Calculated properties

Compound	Method	E_inv (HSE06, negative for inverted bands) [eV]	SOC-included electronic gap at the HSE06 level [eV]	HSE06 topologically non-trivial gap [eV]
zinc-blende Sn₀.₅Ge₀.₅	HSE06 with spin-orbit coupling	-0.30	0.00	0.00